Simulation summary

| Formula | Space group | System | Method | Result |
|---|---|---|---|---|
| BaPt<sub>2</sub>Ge<sub>2</sub> | I4/mmm | - | r2SCAN meta-GGA | electric field gradient V<sub>zz</sub> at Ba 3.50 ×10²¹ V/m²; asymmetry parameter of the electric field gradient at Ba 0.00; unsigned quadrupole coupling constant (QCC) of Ba 20.0 MHz; highest pure quadrupole resonance frequency of barium 9.98 MHz; electric field gradient V<sub>zz</sub> at Ge -7.72 ×10²¹ V/m²; asymmetry parameter of the electric field gradient at Ge 0.00 |
| K2B2S7 | C2/c | at 600 K | r2SCAN meta-GGA | wavenumber below which vibrational modes carry 50% of the heat current 36 cm⁻¹; wavenumber below which vibrational modes carry 90% of the heat current 174 cm⁻¹ |